Within r2SCAN+U, K2Mn(SeO4)2·2H2O (P-1, triclinic) is found to have a K 3p orbital occupancy per atom of 6.0, an occupied K 3p band centre relative to the VBM of -11.89 eV, a Mn 3d orbital occupancy per atom of 5.2, an occupied Mn 3d band centre relative to the VBM of -1.90 eV, a H 1s orbital occupancy per atom of 0.4 and an occupied H 1s band centre relative to the VBM of -7.96 eV. Within r2SCAN, La4PdIn (C2/c, monoclinic) is found to have an In 5s orbital occupancy per atom of 1.2, an indium 5s band centre (filled states only, Fermi level at zero) of -5.35 eV, an In 5p orbital occupancy per atom of 2.1 and an indium 5p band centre (filled states only, Fermi level at zero) of -1.26 eV. Cs2CePd3S6 (Fmmm, orthorhombic) was studied in r2SCAN+rVV10, where its Cs 5p orbital occupancy per atom equals 6.0, its occupied Cs 5p band centre relative to the VBM equals -7.75 eV, its Ce 5d orbital occupancy per atom equals 2.2, its Ce 4f orbital occupancy per atom equals 1.0, its occupied Ce 4f band centre relative to the VBM equals -0.82 eV and its Pd 4d orbital occupancy per atom equals 8.8. Ti7NiC5 (Cmcm, orthorhombic) was studied in r2SCAN, where its Ti 3d orbital occupancy per atom equals 2.8, its titanium 3d band centre (filled states only, Fermi level at zero) equals -2.59 eV, its Ni 3d orbital occupancy per atom equals 8.8, its nickel 3d band centre (filled states only, Fermi level at zero) equals -2.46 eV, its C 2p orbital occupancy per atom equals 3.4 and its carbon 2p band centre (filled states only, Fermi level at zero) equals -3.14 eV. Within r2SCAN, Co3GaGe2 (P6/mmm, hexagonal) is found to have a Ge 4s orbital occupancy per atom of 1.4, a germanium 4s band centre (filled states only, Fermi level at zero) of -9.34 eV, a Ge 4p orbital occupancy per atom of 2.8 and a germanium 4p band centre (filled states only, Fermi level at zero) of -4.25 eV. Within r2SCAN, La5AgZn2 (Ibam, orthorhombic) is found to have a Zn 3d orbital occupancy per atom of 9.9 and a zinc 3d band centre (filled states only, Fermi level at zero) of -7.18 eV. Within r2SCAN+rVV10, C14H8F16I2N2 (P-1, triclinic) is found to have a C 2p orbital occupancy per atom of 2.2, an occupied C 2p band centre relative to the VBM of -5.44 eV, a H 1s orbital occupancy per atom of 0.7, an occupied H 1s band centre relative to the VBM of -4.24 eV, a N 2p orbital occupancy per atom of 3.6 and an occupied N 2p band centre relative to the VBM of -2.18 eV. Within r2SCAN+U, ZnFe(PO4)2 (P21/m) is found to have a Zn 3d orbital occupancy per atom of 9.9, a zinc 3d band centre (filled states only, Fermi level at zero) of -4.43 eV, a Fe 3d orbital occupancy per atom of 5.6, an iron 3d band centre (filled states only, Fermi level at zero) of -5.92 eV, a P 3p orbital occupancy per atom of 1.0 and a phosphorus 3p band centre (filled states only, Fermi level at zero) of -5.10 eV. Within r2SCAN, K2Re3C2N2Se5 (P21/c) is found to have a N 2p orbital occupancy per atom of 3.6, an occupied N 2p band centre relative to the VBM of -4.49 eV, a Se 4p orbital occupancy per atom of 4.4 and an occupied Se 4p band centre relative to the VBM of -3.22 eV. Rb4RhSbCl12 (P4/mmm, tetragonal) was studied in r2SCAN+rVV10, where its Rb 4p orbital occupancy per atom equals 6.0, its occupied Rb 4p band centre relative to the VBM equals -9.82 eV, its Rh 4d orbital occupancy per atom equals 7.6, its occupied Rh 4d band centre relative to the VBM equals -1.95 eV, its Sb 5s orbital occupancy per atom equals 0.9 and its occupied Sb 5s band centre relative to the VBM equals -10.13 eV. Within r2SCAN+rVV10, C16H12N2S (P-1, triclinic) is found to have a S 3p orbital occupancy per atom of 3.9 and an occupied S 3p band centre relative to the VBM of -3.37 eV. PtSe (P42/m) was studied in r2SCAN, where its Pt 5d orbital occupancy per atom equals 8.8, its occupied Pt 5d band centre relative to the VBM equals -2.50 eV, its Se 4p orbital occupancy per atom equals 4.3 and its occupied Se 4p band centre relative to the VBM equals -4.17 eV. Within r2SCAN, Zr4GeC2 (Cmcm, orthorhombic) is found to have a C 2p orbital occupancy per atom of 3.3 and a carbon 2p band centre (filled states only, Fermi level at zero) of -2.94 eV. Li3CeBi2 (P-3m1, trigonal) was studied in r2SCAN, where its Ce 5d orbital occupancy per atom equals 1.9, its Ce 4f orbital occupancy per atom equals 1.2, its occupied Ce 4f band centre relative to the VBM equals -0.21 eV, its Bi 6s orbital occupancy per atom equals 1.7, its occupied Bi 6s band centre relative to the VBM equals -10.38 eV and its Bi 6p orbital occupancy per atom equals 4.3. Within r2SCAN, SrCu2As2 (I4/mmm, tetragonal) is found to have a Cu 3d orbital occupancy per atom of 9.7, a copper 3d band centre (filled states only, Fermi level at zero) of -3.30 eV, an As 4s orbital occupancy per atom of 1.7, an arsenic 4s band centre (filled states only, Fermi level at zero) of -11.48 eV, an As 4p orbital occupancy per atom of 4.2 and an arsenic 4p band centre (filled states only, Fermi level at zero) of -3.63 eV. Within r2SCAN, Gd5Pb3 (P63/mcm) is found to have a Pb 6p orbital occupancy per atom of 3.1 and a lead 6p band centre (filled states only, Fermi level at zero) of -1.73 eV. Within r2SCAN+rVV10, Ba4CaCl10 (R-3m, rhombohedral) is found to have a Ba 5p orbital occupancy per atom of 6.0, an occupied Ba 5p band centre relative to the VBM of -10.64 eV, a Cl 3p orbital occupancy per atom of 5.8 and an occupied Cl 3p band centre relative to the VBM of -1.41 eV. Mg12In3Bi (P4/mmm, tetragonal) was studied in r2SCAN, where its Bi 6p orbital occupancy per atom equals 4.6 and its bismuth 6p band centre (filled states only, Fermi level at zero) equals -3.27 eV. PbBiBr5 (P21/m, monoclinic) was studied in r2SCAN+rVV10, where its Br 4p orbital occupancy per atom equals 5.4 and its occupied Br 4p band centre relative to the VBM equals -1.43 eV. CrAmTeO6 (P-31c, trigonal) was studied in r2SCAN+U, where its Cr 3d orbital occupancy per atom equals 4.1, its occupied Cr 3d band centre relative to the VBM equals -2.94 eV, its Am 6d orbital occupancy per atom equals 1.0, its occupied Am 6d band centre relative to the VBM equals -4.83 eV, its Am 5f orbital occupancy per atom equals 6.2 and its occupied Am 5f band centre relative to the VBM equals -0.65 eV. Y2CH2 (P-3m1) was studied in r2SCAN, where its Y 4d orbital occupancy per atom equals 1.8, its C 2p orbital occupancy per atom equals 3.4, its carbon 2p band centre (filled states only, Fermi level at zero) equals -1.15 eV, its H 1s orbital occupancy per atom equals 1.2 and its hydrogen 1s band centre (filled states only, Fermi level at zero) equals -4.33 eV. CrAl2 (Pnma, orthorhombic) was studied in r2SCAN, where its Cr 3d orbital occupancy per atom equals 5.2, its chromium 3d band centre (filled states only, Fermi level at zero) equals -1.97 eV, its Al 3p orbital occupancy per atom equals 2.2 and its aluminum 3p band centre (filled states only, Fermi level at zero) equals -3.94 eV. Ba2BiHfO6 (I4/m, tetragonal) was studied in r2SCAN, where its Hf 5d orbital occupancy per atom equals 1.8, its hafnium 5d band centre (filled states only, Fermi level at zero) equals -4.13 eV, its O 2p orbital occupancy per atom equals 5.1 and its oxygen 2p band centre (filled states only, Fermi level at zero) equals -3.18 eV. Within r2SCAN, YFe2SiP (I4mm, tetragonal) is found to have a P 3p orbital occupancy per atom of 3.8 and a phosphorus 3p band centre (filled states only, Fermi level at zero) of -4.93 eV.